According to r²SCAN, Ca$_{2}$Al$_{3}$Si (R$\bar{3}$m, no. 166) has a unit-cell volume (hexagonal axes, 18 atoms) of 362.9 Å³ and a volume per atom of 20.16 Å³.
At the MS-B86bl level, rhombohedral lithium metaniobate (R3c, no. 161) shows a unit-cell volume (hexagonal axes, Z = 6) of 327.3 Å³.
According to r²SCAN+rVV10, Hg$_{3}$ReO$_{6}$ (P$\bar{1}$, no. 2) has a unit-cell volume (Z = 2) of 373.0 Å³.
According to r²SCAN0, zinc-blende InAs (F-43m) has a unit-cell volume of 223.3 Å³ and a number of formula units Z of 4.
At the BEEF-vdW level, TiMoTaSe$_{6}$ (P3m1, no. 156) shows a unit-cell volume (9 atoms) of 204.7 Å³.
According to r²SCAN, Y$_{2}$Pd$_{3}$Ag$_{2}$ (C2/m, no. 12) has a unit-cell volume (Z = 2) of 275.2 Å³.
According to LDA, ScNi$_{2}$Si$_{2}$ (I4/mmm, no. 139) has a unit-cell volume (10 atoms) of 131.7 Å³ and a volume per atom of 13.17 Å³.
According to r²SCAN, AlGaP2 (P-4m2) has a unit-cell volume of 82.32 Å³ and a number of formula units Z of 1.